Computed values

When Be4BaO5 [Cmm2, No. 35] is calculated with r2SCAN, the unit cell volume is 225.6 Å³ and the number of formula units Z is 2.